Calculated properties

rhombohedral La3O8PuRb3 (R-3m, no. 166)
functional: r²SCAN
conventional cell volume (hexagonal axes, 45 atoms): 927.0 Å³

NaCl-type LuN
functional: HSE06
conventional cell volume: 107.7 Å³
number of atoms in the cell: 8

BiTeI (F-43m)
functional: r²SCAN+rVV10
conventional cell volume: 1914 Å³
number of formula units Z: 16

monoclinic GeO8Si2Zr (C2, no. 5)
functional: PBEsol
conventional cell volume: 405.3 Å³
number of atoms in the cell: 24

BiCuSeO (P4/nmm)
functional: PET-OMAD-S (machine-learned potential)
conventional cell volume (Z = 2): 135.0 Å³

trigonal S3SeSn2 (P3m1, no. 156)
functional: PET-MAD-S 1.6+D3(BJ) (machine-learned potential)
conventional cell volume: 142.7 Å³
number of formula units Z: 1

orthorhombic AlGaGe2Mn2 (Imma, no. 74)
functional: HSE06
remark: doubtful
conventional cell volume: 407.2 Å³
number of formula units Z: 4

Heusler Cu2NiSn
functional: PET-OMATPES (a learned potential that was trained on r²SCAN), at its own relaxed structure and not DFT's
conventional cell volume: 215.8 Å³
number of formula units Z: 4